compound & space group & functional & phonon entropy at 50 K [J/(mol K)] & phonon entropy at 100 K [J/(mol K)] & phonon entropy at 200 K [J/(mol K)] & phonon entropy at 298 K [J/(mol K)] & phonon entropy at 600 K [J/(mol K)] & phonon entropy at 1000 K [J/(mol K)] \\
\hline
monoclinic silver copper iron fluoride AgCuFeF$_6$ & No. 15 & r2SCAN+U & 31.5 & 85.5 & 180.9 & 252.9 & 397.8 & 509.4 \\
rhombohedral Tl$_3$AsS$_3$ & No. 160 & r2SCAN+rVV10 & 88.2 & 165.9 & 267.4 & 331.8 & 450.8 & 539.7 \\